Calculated properties

## LiRh3Si2 [P-3m1, trigonal]
r²SCAN results
optical absorption per unit volume of a small spherical particle in water between 400 and 700 nm: 14 μm²/μm³
optical absorption per unit volume of a small spherical particle in water between 700 and 1350 nm: 6.9 μm²/μm³

## RbBiMnI6 [P312, trigonal]
HSE06 results
magnitude of the largest Mn magnetic moment within atomic spheres: 4.63 μB

## P-4m2 AlInAs2(001) [zincblende (100)] on F-43m InP(100), fit 2
r²SCAN+rVV10 results
remark: not checked against measurements
VBM of AlInAs2 relative to InP: 0.18 eV
CBM of AlInAs2 relative to InP: 0.26 eV

## ScIrAl [Cmcm, orthorhombic]
r²SCAN results
300 K resistivity of 8-nm-wide square nanowires calculated with the r²SCAN functional: 23.0 micro-ohm cm